- hexagonal GaN: GW (G0W0@PBEsol) calculated band gap 3.16 eV [experiment: band gap = 3.39 eV (wurtzite, 298 K)]
- hexagonal CsC2N3 in P-62m, #189: DFT-HSE06 calculated band gap 4.10 eV
- Rb2SnF6 in Fm-3m: r2SCAN+U calculated band gap 6.64 eV
- monoclinic TaCo2CsSe6 in Cm, #8: DFT-HSE06 calculated band gap 0.99 eV
- La2Zr2As2O3 in I4/mmm: DFT-HSE06 calculated band gap 0.00 eV
- hexagonal diamond Si in P63/mmc: DFT-r2SCAN calculated band gap 0.62 eV [experiment: optical gap = 1.2 eV (4H, single crystal)]
- rhombohedral Ti3Cu3S8 in R-3m, #166: DFT-PBEsol calculated band gap 0.00 eV
- HfTiO4 in P21, +1% uniaxial strain along [100]: DFT-HSE06 calculated band gap 4.02 eV [experiment: HfTiO4 (orthorhombic, Pbcn): optical gap = 3.42 eV (film, as deposited, indirect allowed transition, XPS Hf:Ti 0.48:0.52, optical absorption)]
- tetragonal ZrO2, +3% uniaxial strain along [110]: DFT-PBEsol calculated band gap 3.68 eV [experiment: unstrained ZrO2 (tetragonal, P42/nmc): band gap = 5.8 eV]
- RbNa2BP2 in I4/mmm: r2SCAN+rVV10 calculated band gap 2.23 eV
- hexagonal CsZrO4B in P-62m, #189: DFT-r2SCAN calculated band gap 4.28 eV
- Ni2Pd4As3 in Amm2: DFT-r2SCAN calculated band gap 0.00 eV